At the r²SCAN level, ordered Ba₀.₂Sr₀.₈ in R3̄m, no. 166 shows an E_above_hull of 0.0 meV per atom, a cohesive energy of 1.86 eV per atom, a density of states at the Fermi level of 1.04 per eV per atom, a Sommerfeld constant without mass enhancement of 2.46 mJ/(mol K²) and a crystal density of 2.74 g/cc.
According to r²SCAN, Zr2Pd5Pt in Pbam has an E_above_hull of 16 meV per atom, a cohesive energy of 5.58 eV per atom, a density of states at the Fermi level of 0.23 per eV per atom, a Sommerfeld constant without mass enhancement of 4.32 mJ/(mol K²), a crystal density of 11.78 g/cc and a formation energy per atom including spin-orbit coupling of -0.873 eV per atom.
At the r²SCAN level, Cs₂CmNb₂O₇ in Cmcm, no. 63 shows an E_above_hull of 29 meV per atom, a cohesive energy of 5.97 eV per atom, a density of states at the Fermi level of 0.08 per eV per atom, a Sommerfeld constant without mass enhancement of 0.22 ×10⁻⁴ k_B/K per atom, a crystal density of 6.94 g/cc and a total magnetic moment of 0.00 μB per formula unit.
At the r²SCAN level, Ca₃Cu₆Ga₅ in Immm, no. 71 shows an E_above_hull of 16 meV per atom, a cohesive energy of 3.46 eV per atom, a density of states at the Fermi level of 0.37 per eV per atom, a Sommerfeld constant without mass enhancement of 12.2 mJ/(mol K²) and a crystal density of 5.97 g/cc.
According to r²SCAN, Sr₈Ca in I4/mmm, no. 139 has an E_above_hull of 10 meV per atom, a cohesive energy of 1.82 eV per atom, a density of states at the Fermi level of 0.74 per eV per atom, a Sommerfeld constant without mass enhancement of 15.57 mJ/(mol K²) and a crystal density of 2.47 g/cc.
According to r²SCAN, Y12Rh6Bi in Im-3 has an E_above_hull of 68 meV per atom, a cohesive energy of 5.12 eV per atom, a density of states at the Fermi level of 0.74 per eV per atom, a Sommerfeld constant without mass enhancement of 32.9 mJ/(mol K²), a crystal density of 6.40 g/cc and a formation energy per atom including spin-orbit coupling of -0.674 eV per atom.
At the r²SCAN level, Sc3NiPd2Ga3 in P-62m shows an E_above_hull of 0.0 meV per atom, a cohesive energy of 4.54 eV per atom, a density of states at the Fermi level of 0.87 per eV per atom, a Sommerfeld constant without mass enhancement of 18.54 mJ/(mol K²) and a crystal density of 6.86 g/cc.
At the r²SCAN level, V₆Mo₃Cr in P2₁/m, no. 11 shows an E_above_hull of 31 meV per atom, a cohesive energy of 4.90 eV per atom, a density of states at the Fermi level of 0.89 per eV per atom, a Sommerfeld constant without mass enhancement of 21.0 mJ/(mol K²) and a crystal density of 7.75 g/cc.
At the r²SCAN level, Ca₂Cu₅Al₅ in Pmmm, no. 47 shows an E_above_hull of 6 meV per atom, a cohesive energy of 3.80 eV per atom, a density of states at the Fermi level of 0.36 per eV per atom, a Sommerfeld constant without mass enhancement of 10.1 mJ/(mol K²) and a crystal density of 4.48 g/cc.
At the r²SCAN level, Ba₃Cu₂Ag₄ in C2/m, no. 12 shows an E_above_hull of 36 meV per atom, a cohesive energy of 3.00 eV per atom, a density of states at the Fermi level of 0.37 per eV per atom, a Sommerfeld constant without mass enhancement of 7.83 mJ/(mol K²) and a crystal density of 6.37 g/cc.
According to r²SCAN, Rh2PtGa2 in P-3m1 has an E_above_hull of 83 meV per atom, a cohesive energy of 4.99 eV per atom, a density of states at the Fermi level of 0.42 per eV per atom, a Sommerfeld constant without mass enhancement of 5.00 mJ/(mol K²), a crystal density of 11.77 g/cc and a formation energy per atom including spin-orbit coupling of -0.522 eV per atom.
At the r²SCAN level, Rh₃Pd₂Pt₃ in C2/m, no. 12 shows an E_above_hull of 41 meV per atom, a cohesive energy of 5.19 eV per atom, a density of states at the Fermi level of 1.51 per eV per atom, a Sommerfeld constant without mass enhancement of 28.48 mJ/(mol K²), a crystal density of 15.65 g/cc and a formation energy per atom including spin-orbit coupling of 0.003 eV per atom.
At the r²SCAN level, Sc12Ni6Ge in Im-3 shows an E_above_hull of 31 meV per atom, a cohesive energy of 4.63 eV per atom, a density of states at the Fermi level of 1.15 per eV per atom, a Sommerfeld constant without mass enhancement of 51.7 mJ/(mol K²) and a crystal density of 4.48 g/cc.
At the r2SCAN+rVV10 level, Ca₃Au₂Sb₂ in C2/m, no. 12 shows an E_above_hull of 59 meV per atom, a cohesive energy of 3.77 eV per atom, a density of states at the Fermi level of 0.32 per eV per atom, a Sommerfeld constant without mass enhancement of 5.32 mJ/(mol K²), a crystal density of 6.86 g/cc and a formation energy per atom including spin-orbit coupling of -0.937 eV per atom.
According to r²SCAN, Pd₃Au₂Al in Cmmm, no. 65 has an E_above_hull of 0.0 meV per atom, a cohesive energy of 4.26 eV per atom, a density of states at the Fermi level of 0.24 per eV per atom, a Sommerfeld constant without mass enhancement of 3.42 mJ/(mol K²), a crystal density of 13.2 g/cc and a formation energy per atom including spin-orbit coupling of -0.469 eV per atom.
At the r²SCAN level, Pt4AgZn5 in P4/mmm shows an E_above_hull of 21 meV per atom, a cohesive energy of 3.81 eV per atom, a density of states at the Fermi level of 0.22 per eV per atom, a Sommerfeld constant without mass enhancement of 5.2 mJ/(mol K²), a crystal density of 13.95 g/cc and a formation energy per atom including spin-orbit coupling of -0.486 eV per atom.